Simulation summary

| Compound | Symmetry | System | Theory | Calculated band gap [eV] |
|---|---|---|---|---|
| C12H13B2N | No. 2 | - | HSE06 | 3.36 |
| SeZr3 | No. 63 | in the Ti3Se lattice | HSE06 | 0.00 |